Computed values

When Os2HfSi [Fm-3m] (temperature: 900, bands: hse06, carriers: holes, doping: 19) is calculated with AMSET without the carriers' screening of phonons (r²SCAN's bands fitted to HSE06's, with spin-orbit coupling), the AMSET thermopower at 900 K for 10¹⁹ cm⁻³ hole doping is 295 μV/K.